First-principles data

| formula | symmetry | method | result |
|---|---|---|---|
| CrCl$_{2}$ | Pnnm | PBE+U | volume of the unit cell 158.0 Å³; number of atoms in the cell 6 |
| LiAlSi | P4/nmm | PBE+D3(BJ) | volume of the unit cell (Z = 2) 101.1 Å³; volume per atom 16.84 Å³ |
| TlSb$_{3}$(N$_{3}$)$_{12}$ | P1 | r²SCAN+rVV10 | volume of the unit cell (Z = 1) 545.2 Å³ |
| Ga$_{3}$AlNSb$_{3}$ | Pm | PBEsol | volume of the unit cell (8 atoms) 183.4 Å³ |
| L12 TiAl3 | Pm-3m | HSE06 | volume of the unit cell (Z = 1) 61.91 Å³; volume per atom 15.48 Å³ |
| CaWO$_{4}$ | I4$_{1}$/a | r²SCAN+U | volume of the unit cell (24 atoms) 311.8 Å³ |
| Sc$_{2}$WRh$_{5}$B$_{2}$ | P4/mbm | r2SCAN | volume of the unit cell (20 atoms) 271.0 Å³ |
| Tl$_{2}$Hg$_{7}$Te$_{10}$ | P-4m2 | PBE | volume of the unit cell 718.8 Å³; number of formula units Z 1 |
| Hf$_{3}$S$_{4}$Te$_{2}$ | P-3m1 | LDA | volume of the unit cell 206.7 Å³; number of formula units Z 1; volume per atom 22.97 Å³ |
| Ti$_{4}$VS$_{8}$ | R-3m | r2SCAN | volume of the unit cell (hexagonal axes) 715.7 Å³; number of formula units Z 3 |
| hcp Dy | - | LDA | volume of the unit cell 56.70 Å³; number of atoms in the cell 2 |
| La2FeGaO6 | P21/c | r2SCAN | volume of the unit cell (Z = 2) 240.0 Å³ |
| Fe2NiAl3 | P4/mmm | PET-OMat-S (machine-learned potential) | volume of the unit cell 71.17 Å³; number of formula units Z 1 |
| Mg$_{3}$Sc$_{2}$Co$_{2}$ | C2/m | r2SCAN | volume of the unit cell 257.2 Å³; number of formula units Z 2; volume per atom 18.37 Å³ |
| TaVS$_{5}$ | P-1 | PBEsol | volume of the unit cell 256.0 Å³; number of atoms in the cell 14 |
| InBPAs | R3m | r2SCAN | volume of the unit cell (hexagonal axes, 12 atoms) 223.5 Å³; volume per atom 18.63 Å³ |